With HSE06, we obtain for a-Al₂₄.₈Si₉Sr₅.₅O₆₀.₇ (remark: a learned potential made the glass) a computed electronic band gap taking tail states into account of 5.201 eV.

With HSE06, we obtain for amorphous Si70Ta25Al5 oxide (remark: a learned potential made the glass) a computed electronic band gap taking tail states into account of 5.341 eV.

With HSE06, we obtain for a-Si₂₃La₁₀.₃Al₂.₁O₆₄.₆ (remark: a learned potential made the glass) a computed electronic band gap taking tail states into account of 5.949 eV.